Calculated properties

Compound, Symmetry, Case, Theory, Result
Ga2IrNiLa, P4/nmm, -, r²SCAN, ε2^inter(3 eV) 11; ε2^inter(5 eV) 7.3
β-zinc pyrovanadate, C2/m, conduction-band electrons, HSE06+SOC, thermoelectric power (TEP) at 900 K with doping of 1e+18 per cubic centimetre -822 uV/K; thermoelectric power (TEP) at 900 K with doping of 1e+19 per cubic centimetre -624 uV/K; thermoelectric power (TEP) at 900 K with doping of 1e+20 per cubic centimetre -426 uV/K; thermoelectric power (TEP) at 900 K with doping of 1e+21 per cubic centimetre -232 uV/K
HgPb2S3, C2/m, -, r2SCAN+rVV10, E above hull 50 meV atom⁻¹; cohesive energy (E_coh) 3.17 eV atom⁻¹; volumetric mass density 7.84 g cm⁻³; SOC-corrected formation energy -0.400 eV atom⁻¹
TiWSe3Te, P3m1, -, r2SCAN+rVV10, "near-Fermi-level density of states (DOS, window half-width ≈ 0.4 eV) 0.357 states/eV per atom"
Zr2ZnN, R-3m, -, PBEsol, "near-Fermi-level density of states (DOS, window half-width ≈ 0.2 eV) 0.577 states/eV per atom; mean Fermi speed 3.463 10⁵ m/s; Hill-averaged shear modulus GH 59.45 GPa; E_Hill 155.6 GPa; C11 268.6 GPa; C12 67.00 GPa"
Gd2Si4CN6, P21/c, -, r2SCAN and HSE06, total (electronic + ionic) dielectric constant 16.9
BiLaGeO5, Pbca, -, r²SCAN, O 2p orbital occupancy per atom 4.9; centre of gravity of the occupied O 2p states with respect to the top of the valence band -1.83 eV
Rb3Ca2PbF9, P-3m1, -, r²SCAN, cell volume per atom 19.0 A^3/atom